[r²SCAN with HSE06 band edges] tetragonal SrTe3O8 [P4_2/m], Cl incorporated on the O sublattice, lattice site 8k, frac. coords. 0.19 0.59 0.19, growth environment most conducive to this defect: formation energy with Fermi level in mid gap = 1.88 eV
[r²SCAN with HSE06 band edges] orthorhombic Zn7P10 [Fdd2], N incorporated on the P sublattice, 16b site (0.04, 0.44, 0.86), under growth conditions most favorable to the defect: formation energy with Fermi level in mid gap = 1.49 eV
[r²SCAN with HSE06 band edges] CuAu-ordered InGaP2, Si incorporated on the Ga sublattice, optimal growth conditions for forming the defect: formation energy with Fermi level in mid gap = 0.17 eV
[r²SCAN+rVV10 with HSE06 band edges] Ca2BiF [P21/c], Sn on Bi's site, in the growth that favours it most (remark: further charges may be stable): formation energy with Fermi level in mid gap = 0.34 eV